{"formula": "tin molybdenum oxide (SnMoO₄)", "sg": "I4₁md, #109", "case": "neutral Mo monovacancy (V_Mo), Mo-rich", "xc": "DFT (r2SCAN)", "formation energy [eV]": 4.3}
{"formula": "thallium bismuth neptunium sulfide (Tl₃Bi₃NpS₈)", "sg": "R3̄m, #166", "xc": "r²SCAN+rVV10", "magnetic moment [μB/atom]": 0.0}
{"formula": "calcium lanthanum iridium oxide (CaLaIrO₆)", "sg": "P3̄1c, #163", "xc": "hybrid DFT (HSE06)", "sizes of the largest moments within atomic spheres (Ir) [μB]": 0.80, "sizes of the largest moments within atomic spheres (O) [μB]": 0.12}
{"formula": "Zr8C5N3", "sg": "R-3m", "xc": "DFT (r2SCAN)", "mean Bader basin volume (Zr) [Å³]": 11.4, "mean Bader basin volume (C) [Å³]": 14.4, "mean Bader basin volume (N) [Å³]": 13.2}
{"formula": "TiCoPtZn intermetallic", "sg": "F4̄3m, #216", "xc": "DFT (r2SCAN)", "shear modulus [GPa]": 73.6, "Young's modulus [GPa]": 195, "Poisson ratio": 0.32, "density [g/cm³]": 11.1, "hydrostatic bulk modulus [GPa]": 184, "universal anisotropy index": 1.5}
{"formula": "titanium oxide (Ti₅O₂)", "sg": "C2/m, #12", "xc": "r²SCAN+rVV10", "ratio of the second-greatest to the greatest of the three principal plasma energies": 0.65, "share of sunlight that a flat surface absorbs [%]": 45, "transmittance of daylight through a film 10 nm thick [%]": 22, "plasmonic quality −ε1/ε2 at 633 nm": 0.00, "reflectance at 633 nm [%]": 54, "contrast of the reflectance between polarisations at 633 nm [points]": 2}
{"formula": "lanthanum iron phosphide (La₂Fe₁₂P₇)", "sg": "Pm, #6", "xc": "DFT (r2SCAN)", "resistivity times mean free path along worst axis [×10⁻¹⁶ Ω m²]": 71.3, "spin polarisation of current [%]": 25}
{"formula": "C₉H₁₂N₄O₄S", "sg": "P1̄, #2", "xc": "r²SCAN+rVV10", "distance to the next valence band [eV]": 0.05}
{"formula": "CoIrPt₂ intermetallic", "sg": "R3m, #160", "xc": "DFT (r2SCAN)", "states at the Fermi level [per eV per atom]": 1.20}
{"formula": "SrMgLa₂ intermetallic", "sg": "Pmm2, #25", "xc": "HSEsol", "density of states within about 0.2 eV of the Fermi level [states/eV per atom]": 1.019, "mean Fermi velocity [10⁵ m/s]": 3.154}
{"formula": "Cd₂Mg₅S₄Se₃", "sg": "R3m, #160", "xc": "hybrid DFT (HSE06)", "computed smallest direct gap [eV]": 2.477}
{"formula": "Li2PbGeTe4", "sg": "I-42m", "xc": "PET-OMat-S (machine-learned potential)", "lowest optical phonon at the zone centre (negative if imaginary) [cm⁻¹]": -40.63}